| formula | symmetry | method | number of electrons in occupied 5d states per Eu atom | centroid of the occupied Eu 5d PDOS (E_VBM = 0) [eV] | number of electrons in occupied 4f states per Eu atom | centroid of the occupied Eu 4f PDOS (E_VBM = 0) [eV] | number of electrons in occupied 2p states per B atom | centroid of the occupied B 2p PDOS (E_VBM = 0) [eV] |
|---|---|---|---|---|---|---|---|---|
| monoclinic CaEu2(BO3)2 | C2/m | r²SCAN | 0.8 | -6.45 | 7.0 | -0.20 | 1.0 | -8.13 |